Calculated properties

We ran HISS on W2Pt4Ni3 (space group C2/m) (+2.4% uniaxial strain along [100], other dimensions held) and found that its electronic DOS in a window of about ±0.2 eV centered on the Fermi energy is 0.338 states/eV per atom.

When Y2FeO4 (space group I4/mmm) (under an applied pressure of 6 GPa) is calculated with WC, the electronic DOS in a window of about ±0.2 eV centered on the Fermi energy is 0.277 states/eV per atom, the DOS spin polarization near EF is -58.84 % and the largest on-site spin moment is 2.299 μB.

We ran SCAN+rVV10 on Ba2IrZnSe6 (space group Fm-3m) and found that its electronic DOS in a window of about ±0.2 eV centered on the Fermi energy is 1.422 states/eV per atom.

We ran r2SCAN+rVV10 on Lu4PdPtN4 (space group Cmmm) and found that its electronic DOS in a window of about ±0.2 eV centered on the Fermi energy is 0.074 states/eV per atom.

We ran DFT (PBEsol) on LaPtPO (space group P4/nmm) and found that its electronic DOS in a window of about ±0.2 eV centered on the Fermi energy is 0.346 states/eV per atom.

When UNi4Zn (space group F-43m) (+1.6% biaxial strain in the (001) plane) is calculated with HSE06 hybrid DFT, the electronic DOS in a window of about ±0.2 eV centered on the Fermi energy is 0.618 states/eV per atom.

When WRh2Al (space group P4/mmm) (-2% biaxial strain in the (100) plane) is calculated with HSE06 hybrid DFT, the electronic DOS in a window of about ±0.2 eV centered on the Fermi energy is 0.198 states/eV per atom, the average Fermi velocity is 8.952 10⁵ m/s, the energy difference ΔE with respect to the unstrained lattice is 21.73 meV/atom and the half-trace of the in-plane stress tensor (compression negative) is -12.94 GPa.

When Ti3Pd2PtIn3 (space group P-62m) is calculated with r2SCAN meta-GGA, the electronic DOS in a window of about ±0.2 eV centered on the Fermi energy is 0.389 states/eV per atom, the DOS spin polarization near EF is 27.51 % and the largest on-site spin moment is 0.613 μB.

When Ga5N3P2 (space group R3m) (+1.5% biaxial strain in the (0001) plane) is calculated with DFT (PBEsol), the electronic DOS in a window of about ±0.2 eV centered on the Fermi energy is 0.049 states/eV per atom, the energy difference ΔE with respect to the unstrained lattice is 4.892 meV/atom and the half-trace of the in-plane stress tensor (compression negative) is 3.575 GPa.

When CaLaNiCu (space group Amm2) is calculated with MS0, the electronic DOS in a window of about ±0.2 eV centered on the Fermi energy is 0.719 states/eV per atom and the average Fermi velocity is 3.613 10⁵ m/s.

When Ta2Pd (space group I4/mcm) is calculated with r2SCAN meta-GGA, the electronic DOS in a window of about ±0.2 eV centered on the Fermi energy is 0.869 states/eV per atom, the orientationally averaged unscreened plasma frequency is 3.673 eV, the ωp (basal plane) is 3.205 eV, the bare c-axis plasma frequency ωp,c is 4.463 eV, the (ρλ)_avg over directions is 12.89 10⁻¹⁶ Ω m² and the ρ0λ within the basal plane is 15.80 10⁻¹⁶ Ω m².

We ran DFT (PBEsol) on the (11-20) surface plane of La3GeS2 (space group P-3m1) (slab thickness = 8.5 Å) and found that its electronic DOS in a window of about ±0.2 eV centered on the Fermi energy is 0.610 states/eV per atom.

When FeSi (space group P6/mmm) is calculated with DFT-LDA, the electronic DOS in a window of about ±0.2 eV centered on the Fermi energy is 0.750 states/eV per atom, the DOS spin polarization near EF is -62.61 % and the largest on-site spin moment is 1.071 μB.

We ran DFT (PBEsol) on Nb5Pb (space group Cmmm) (shear strain of +2.4% between the [001] and [100] directions) and found that its electronic DOS in a window of about ±0.2 eV centered on the Fermi energy is 0.847 states/eV per atom, its energy difference ΔE with respect to the unstrained lattice is 2.711 meV/atom and its shear stress τ is 1.978 GPa.

We ran r2SCAN meta-GGA on CaAuZn3 (space group I4mm) and found that its electronic DOS in a window of about ±0.2 eV centered on the Fermi energy is 0.439 states/eV per atom.

We ran r2SCAN+D3(BJ) on TaV3N4 (space group Cmm2) and found that its electronic DOS in a window of about ±0.2 eV centered on the Fermi energy is 0.090 states/eV per atom.

When NbTiGe (space group I4/mmm) (on the lattice of HfTiGe) is calculated with DFT-LDA, the electronic DOS in a window of about ±0.2 eV centered on the Fermi energy is 0.749 states/eV per atom.

When the (11-20) surface of Ti4CP2N (space group P-3m1) (4.7 Å film) is calculated with HSEsol, the electronic DOS in a window of about ±0.2 eV centered on the Fermi energy is 0.270 states/eV per atom.

When ZrNb2C3 (space group Immm) is calculated with optB88-vdW, the electronic DOS in a window of about ±0.2 eV centered on the Fermi energy is 0.326 states/eV per atom.

When anti-CdI2-type Ti2O (space group P-3m1) (shear strain of +4.5% between the [0001] and [1-100] directions) is calculated with GFN1-xTB (tight binding), the electronic DOS in a window of about ±0.2 eV centered on the Fermi energy is 2.298 states/eV per atom, the average Fermi velocity is 0.786 10⁵ m/s, the energy difference ΔE with respect to the unstrained lattice is 5.923 meV/atom and the shear stress τ is 3.360 GPa.

When the (010) surface plane of SrSn5 (space group Immm) (slab thickness = 13.9 Å) is calculated with DFT-LDA (remark: doubtful), the electronic DOS in a window of about ±0.2 eV centered on the Fermi energy is 0.630 states/eV per atom.

When MgB (space group R-3m) is calculated with DFT-LDA, the electronic DOS in a window of about ±0.2 eV centered on the Fermi energy is 0.231 states/eV per atom and the average Fermi velocity is 6.976 10⁵ m/s.

When AlB2-type TiB2 (space group P6/mmm) (-2.25% uniaxial strain along [11-20], other dimensions held) is calculated with MS1, the electronic DOS in a window of about ±0.2 eV centered on the Fermi energy is 0.131 states/eV per atom, the energy difference ΔE with respect to the unstrained lattice is 9.604 meV/atom and the tension-positive uniaxial stress is -16.11 GPa.

When V2CGe (space group R3m) is calculated with BLYP, the electronic DOS in a window of about ±0.2 eV centered on the Fermi energy is 0.742 states/eV per atom, the average Fermi velocity is 2.768 10⁵ m/s and the relative energy vs. the P63/mmc polymorph is 38.81 meV/atom.